DFT results

r2SCAN predicts that Hf2MoGa (P4/mmm) has an interband imaginary permittivity ε″ at 0.5 eV of 44, an interband imaginary permittivity ε″ at 0.75 eV of 26, an interband imaginary permittivity ε″ at 1 eV of 20, an interband imaginary permittivity ε″ at 1.25 eV of 17, an interband imaginary permittivity ε″ at 1.5 eV of 18 and an interband imaginary permittivity ε″ at 2 eV of 24.
r2SCAN gives Ta4AuAlC2 (P-6m2) an unscreened plasma energy of the conduction electrons of 3.82 eV, a minimum Drude plasma frequency over polarization directions of 2.23 eV, a lowest-energy plasmon of 19.66 eV, a localized surface plasmon resonance quality factor −ε1/ε2 at 633 nm of 0.02, a solar absorptance of an opaque sample of 44 % and a daylight transmittance of a 10 nm film of 25 %.
r2SCAN+U predicts that K2InPuO6 (Fm-3m) has a Vzz at the K nucleus of 0.00 ×10²¹ V/m², a Vzz at the In nucleus of 0.048 ×10²¹ V/m², an electric field gradient asymmetry η at the indium nucleus of 0.00, an In quadrupolar coupling magnitude of 0.895 MHz, a frequency of the uppermost In NQR line of 0.149 MHz and a Vzz at the O nucleus of 8.18 ×10²¹ V/m².
EAM (force field) predicts that FePdNi (Imm2) has an elastic Debye temperature θD of 310.1 K.
r2SCAN gives CuBSe2 (C2/m) a DOS within ~0.4 eV of EF of 0.214 states/eV per atom.
r2SCAN predicts that V3WRu2 (Cmmm) has a nearest-neighbour bond length d(V–W) of 2.59 Å and a nearest-neighbour bond length d(V–Ru) of 2.61 Å.
r2SCAN predicts that CaNiRuAs2 (I-4m2) has a Ni quadrupolar coupling magnitude of 2.70 MHz, a frequency of the uppermost Ni NQR line of 1.35 MHz, a Vzz at the Ru nucleus of -0.21 ×10²¹ V/m², an electric field gradient asymmetry η at the ruthenium nucleus of 0.00, a Ru quadrupolar coupling magnitude of 2.37 MHz and a frequency of the uppermost Ru NQR line of 0.712 MHz.
r2SCAN gives K2Cu3US5 (Cmcm) a Vzz at the K nucleus of -0.93 ×10²¹ V/m², an electric field gradient asymmetry η at the potassium nucleus of 0.14, a K quadrupolar coupling magnitude of 1.35 MHz and a frequency of the uppermost K NQR line of 0.677 MHz.